{"compound": "ordered Ba0.5Sr0.5AgP", "space_group": "#164", "system": "p-type conduction", "method": "r²SCAN + spin-orbit coupling", "remark": "The undoped crystal's own electrons and holes change the coefficient by 10 μV/K or more up to 10¹⁹ per cm³ at 600 K and up to 10¹⁹ at 900 K, and the second set's often at heavier doping and lower temperature too. Those values hang on the gap, and on giving electrons and holes the same relaxation time. r2SCAN usually makes a gap too narrow. HSE06 gives these bands a gap of 0.72 eV", "Seebeck coefficient S at room temperature and doping concentration 1e+18 cm⁻³ [μV/K]": 375, "Seebeck coefficient S at room temperature and doping concentration 1e+19 cm⁻³ [μV/K]": 194, "Seebeck coefficient S at room temperature and doping concentration 1e+20 cm⁻³ [μV/K]": 62}
{"compound": "CoCrN2", "space_group": "#160", "method": "DFT (r2SCAN)", "magnetization M [Bohr magnetons per atom]": 0.04}
{"compound": "BaCa2MgZn4", "space_group": "#166", "method": "DFT (r2SCAN)", "barium 5p occupation number per atom": 6.0, "centre of gravity of the occupied Ba 5p states with respect to the Fermi energy [eV]": -14.04, "zinc 3d occupation number per atom": 10, "centre of gravity of the occupied Zn 3d states with respect to the Fermi energy [eV]": -7.32}
{"compound": "Rb2TlSbCl6", "space_group": "#14", "system": "Sb-121 Mossbauer data", "method": "r²SCAN+rVV10", "δIS (Sb, rel. to InSb) [mm/s]": -10.65, "e²qQ for Sb [mm/s]": -0.44, "antimony electric field gradient (Vzz) [×10²¹ V/m²]": 1.00, "EFG asymmetry parameter η at the Sb site": 0.78}
{"compound": "NiPtCuAl3", "space_group": "#25", "system": "at 7.5 gigapascals", "method": "SG4", "volume per atom [Å³ per atom]": 15.0}
{"compound": "Rb2PuSi3O9", "space_group": "#176", "method": "r²SCAN+U", "magnetization [T]": 0.20}
{"compound": "BaCdO2", "space_group": "#129", "method": "DFT (LDA)", "remark": "doubtful", "harmonic average of the effective mass of holes over crystal directions [m_0]": 1.044}
{"compound": "CdZn2Te3", "space_group": "#156", "system": "at 1.5 gigapascals", "method": "r²SCANh", "calculated bandgap [eV]": 2.01}
{"compound": "AlS", "space_group": "#12", "method": "r²SCAN+rVV10", "first-neighbor distance r(Al–S) [angstrom]": 2.29}
{"compound": "monolayer α-In2Se3 (tetrahedral In down) on Pd(111)", "method": "r²SCAN+rVV10", "unrelaxed separation energy per unit area [J/m²]": 1.139, "interface distance d [angstrom]": 2.274, "work function Φ of the contact [eV]": 5.390, "ΔE_vac on adding the sheet [eV]": 0.572}
{"compound": "Ti3Zn5", "space_group": "#47", "method": "DFT-PBEsol", "magnetization M [Bohr magnetons per atom]": 0.05}
{"compound": "NaSrTa2O6", "space_group": "#65", "system": "neutral vacancy on the O sublattice (site 3 of 3), 30-atom cell, μi = μi(pure element)", "method": "DFT-PBEsol", "remark": "doubtful: a label or description may not fit the structure that was computed", "E_f [eV]": 6.59}
{"compound": "TaMnPd6", "space_group": "#123", "method": "DFT (r2SCAN)", "magnetization M [Bohr magnetons per atom]": 0.58}
{"compound": "iron-cobalt-phosphorus amorphous alloy (48 at.% Fe, 40 at.% Co and 12 at.% P)", "method": "DFT (r2SCAN)", "remark": "a learned potential made the glass", "specific heat capacity in the harmonic approximation at 100 K [kJ/(kg K)]": 0.242, "specific heat capacity in the harmonic approximation at 150 K [kJ/(kg K)]": 0.331, "specific heat capacity in the harmonic approximation at 200 K [kJ/(kg K)]": 0.377, "specific heat capacity in the harmonic approximation at 250 K [kJ/(kg K)]": 0.404, "specific heat capacity in the harmonic approximation at room temperature [kJ/(kg K)]": 0.419, "specific heat capacity in the harmonic approximation at 400 K [kJ/(kg K)]": 0.436}
{"compound": "Al2Ge2O7", "space_group": "#15", "system": "Al-on-Ge antisite", "method": "r²SCAN with HSE06 band edges", "number of unpaired electrons (q = +1)": 0.00, "number of unpaired electrons (q = 0)": 1, "number of unpaired electrons (q = -1)": 0.00}
{"compound": "KBiS2", "space_group": "#166", "system": "H interstitial, optimal growth conditions for forming the defect", "method": "r²SCAN+rVV10 with HSE06 band edges", "defect formation energy at mid-gap [eV]": 0.93}
{"compound": "Zr2Pd4ZnAl", "space_group": "#164", "method": "DFT (r2SCAN)", "first-neighbor distance r(Pd–Al) [angstrom]": 2.58, "first-neighbor distance r(Pd–Zn) [angstrom]": 2.58, "first-neighbor distance r(Zr–Pd) [angstrom]": 2.84}
{"compound": "HfPdNiAl", "space_group": "P-6m2", "system": "(11-20) surface, 6.2 Å film", "method": "HISS", "calculated bandgap [eV]": 0.00}
{"compound": "a-Ta-Pb-O (cation ratio Ta:Pb = 58:42)", "method": "r²SCAN+rVV10", "remark": "a learned potential made the glass", "average Z*(O) [e]": -2.53, "average Z*(Pb) [e]": 3.23, "average Z*(Ta) [e]": 5.79}
{"compound": "K2Ca2OsO6", "space_group": "#12", "method": "hybrid DFT (HSE06)", "calculated lowest direct bandgap [eV]": 1.54}
{"compound": "C14H10O6U", "space_group": "#12", "method": "r²SCAN+rVV10 shifted to the HSE06 gap", "index of refraction at 19° to the a-axis for a wavelength of 589 nm": 1.62, "refractive index n for 589 nm light polarised at 27° to the c axis": 1.97, "index of refraction for b-polarized light (589 nm)": 2.00}
{"compound": "Hf2RuIr", "space_group": "Cmcm", "method": "DFT (r2SCAN)", "remark": "metallic, and in good metals electrons carry most of the heat", "B/G ratio": 3.07, "speed of sound (longitudinal) [km/s]": 4.39, "transverse speed of sound [km/s]": 2.09, "Debye velocity [km/s]": 2.35, "T_Debye [K]": 270, "κ_min [W/m-K]": 0.71}
{"compound": "monoclinic HfZrO4(001)/Mo(100) interface", "method": "r²SCAN+rVV10", "remark": "an idealized interface; this method failed its lab check", "inverse interface capacitance (electronic and ionic response) [m²/F]": 0.0, "static EOT adder with relaxed ions [angstrom]": 0.0}
{"compound": "BaPd2GaSn", "space_group": "#129", "method": "DFT (r2SCAN)", "bare conduction-electron plasma energy Ep [eV]": 4.54, "minimum Drude plasma frequency over polarization directions [eV]": 2.70, "energy of the lowest plasmon mode [eV]": 11.34, "Q_LSP (−ε′/ε″) at 633 nm": 0.81, "opaque-surface solar absorptance α_sol [%]": 33, "fraction of daylight transmitted by a 10-nm-thick film [%]": 41}